Computed values

Crystal & Space group & Method & Result \\
\hline
InCdTlI2Br4 & C2, no. 5 & HSE06 hybrid DFT & volume of the conventional unit cell 688.5 Å³; number of formula units Z 2; volume per atom 38.25 Å³ \\
MoSTe & R3m & SevenNet-l3i5+D3(BJ) (machine-learned potential) & unit-cell volume (hexagonal axes) 182.4 Å³; number of atoms in the cell 9 \\
AlScY2N & P4/mmm, no. 123 & r2SCAN meta-GGA & volume of the conventional unit cell (Z = 1) 100.9 Å³ \\
AlZnIr2 & P4/mmm, no. 123 & r2SCAN meta-GGA & unit-cell volume (Z = 1) 53.72 Å³ \\
Al3YN4 & Pm, no. 6 & MACE-MPA-0 (machine-learned potential) & conventional cell volume 99.44 Å³; number of atoms in the cell 8 \\
BiPbFr & Imm2, no. 44 & DFT (PBEsol) & cell volume V 492.0 Å³; number of atoms in the cell 12 \\
Al3B3N4Sb2 & Cm, no. 8 & DFT-LDA & unit cell volume 326.7 Å³; number of atoms in the cell 24; volume per atom 13.61 Å³ \\
Sc4In3GaO12 & P-1 & TM & conventional cell volume 231.5 Å³; number of formula units Z 1 \\